Computed values

compound  symmetry  case  method  result
LiGeAsO₅  C2/m, no. 12  temperature: 300  Boltzmann equation in the hybrid HSE06  mean lattice thermal conductivity at 300 K by the Boltzmann equation in HSE06 3.27 W/(m K); lattice thermal conductivity in HSE06 at 300 K in the worst direction 0.81 W/(m K); ratio of the lattice thermal conductivity in HSE06 at 300 K in the best direction to that in the worst 6.1; mean width of the phonons, as a share of their frequency, in HSE06 at 300 K 6.4 %; share of the lattice thermal conductivity that is tunnelling between modes at 300 K by the Boltzmann equation in HSE06 17.72 %
chalcopyrite LiAlTe₂  -  temperature: 300  Boltzmann equation in the hybrid HSE06  mean lattice thermal conductivity at 300 K by the Boltzmann equation in HSE06 7.38 W/(m K); lattice thermal conductivity in its worst direction at 300 K by the Boltzmann equation in HSE06 6.65 W/(m K); ratio of the best direction's lattice thermal conductivity to the worst's at 300 K by the Boltzmann equation in HSE06 1.33; mean width of the phonons, as a share of their frequency, at 300 K by the Boltzmann equation in HSE06 1.25 %; share of the lattice thermal conductivity that is tunnelling between modes at 300 K by the Boltzmann equation in HSE06 1.26 %